r2SCAN meta-GGA run on tetragonal zirconium titanium zinc nitride (ZrTi2ZnN) in No. 123 finished: absorption of a small sphere in water (400 to 700 nm) = 13 μm²/μm³, absorption of a small sphere in water (700 to 1350 nm) = 4.7 μm²/μm³